First-principles data

With r2SCAN, we obtain for Y3Co4B4C3 in I4/mmm a bare conduction-electron plasma energy E_p of 3.34 eV, a lowest of the three principal unscreened plasma energies of 1.87 eV, a lowest bulk plasmon energy of 18.48 eV, a solar absorptance at zero transmittance of 46 %, a visible light transmission (VLT) through a 10 nm film of 26 % and a width of the photon-energy range with hyperbolic dispersion of 0.00 eV. With r2SCAN, we obtain for RuRhP in Pnma a Ru 4d PDOS at E_F (states/eV/Ru atom) of 0.58, a Rh 4d PDOS at E_F (states/eV/Rh atom) of 0.72 and a P 3p PDOS at E_F (states/eV/P atom) of 0.074.